First-principles data

Formula & Symmetry & Theory & Energy-harvesting figure of merit FOM_max [GPa] \\
\hline
AsHgP & R3m & r2SCAN+rVV10 and r2SCAN & 0.24 \\